| formula | space group | theory | refractive index at 589 nm (at 54° from b) | refractive index at 589 nm (at 29° from a) | refractive index at 589 nm (at 40° from c) |
|---|---|---|---|---|---|
| BiNpO4(OH)2 | P-1, no. 2 | r²SCAN shifted to the HSE06 gap | 2.08 | 2.41 | 2.54 |